With G₀W₀@r2SCAN, we obtain for VB2O4 (C2/c) (start: r²SCAN) a QP gap Eg from r2SCAN-based G0W0 of 4.62 eV, a spin-conserving Eg^dir (G0W0/r²SCAN) of 4.64 eV, a CBM exchange splitting ΔEex (G₀W₀/r²SCAN) of 0.00 eV and a spin splitting ΔE_VBM (G₀W₀/r²SCAN) of 0.00 eV.